First-principles data

| formula | space group | method | result |
|---|---|---|---|
| ferroelectric LiNbO₃ | R3c | r2SCAN meta-GGA | unit cell volume (hexagonal axes) 317.4 Å³; number of atoms in the cell 30 |
| C10H12N2 | Cc | SCAN+rVV10 | unit cell volume (Z = 4) 798.3 Å³; volume per atom 8.316 Å³ |
| ceria (CeO₂) | - | revTPSS | unit cell volume 160.8 Å³; number of formula units Z 4 |
| Nb | Fd-3m | GFN1-xTB (tight binding) | unit cell volume (24 atoms) 504.7 Å³ |
| Pt2In3 | P-3m1 | DFT (PBEsol) | unit cell volume 99.15 Å³; number of formula units Z 1 |
| Sc₂HfZn | P4/mmm | rev-vdW-DF2 | unit cell volume 82.60 Å³; number of formula units Z 1 |
| Li₂AgCu₂ | I4/mmm | HSEsol | unit cell volume (10 atoms) 133.4 Å³ |
| Ti | P6/mmm | r2SCAN meta-GGA | unit cell volume (3 atoms) 51.03 Å³ |